First-principles data

With the study of doping limits (r2SCAN, against HSE06's band edges), we obtain for Ba5Hf3C2O10 in Pmma, orthorhombic a p-type doping limit above the VBM of 3.36 eV.
Calculations on Mg2CdS3 in Cmc21, orthorhombic with the study of doping limits (r2SCAN, against HSE06's band edges) yield a p-type doping limit above the VBM of 0.32 eV, an n-type doping limit below the CBM of -0.17 eV and a higher of the two doping limits, each measured into the gap from its band edge of 0.32 eV.
Calculations on Ga12SbP11 in Cm, monoclinic with the study of doping limits (r2SCAN+rVV10, against HSE06's band edges) yield a p-type doping limit above the VBM of -1.18 eV and an n-type doping limit below the CBM of 0.16 eV.
With the study of doping limits (r2SCAN, against HSE06's band edges), we obtain for ScIn3S6 in I41/amd, tetragonal a p-type doping limit above the VBM of 0.94 eV, an n-type doping limit below the CBM of -0.34 eV and a min(n-type doping limit below CBM, p-type doping limit above VBM) of -0.34 eV.
With the study of doping limits (r2SCAN+rVV10, against HSE06's band edges), we obtain for RbYTe2 in R-3m, rhombohedral a p-type doping limit above the VBM of -0.50 eV and an n-type doping limit below the CBM of -0.90 eV.
With the study of doping limits (r2SCAN, against HSE06's band edges), we obtain for LiCu5As2S8 in Pm a p-type doping limit above the VBM of -0.44 eV and an n-type doping limit below the CBM of 0.44 eV.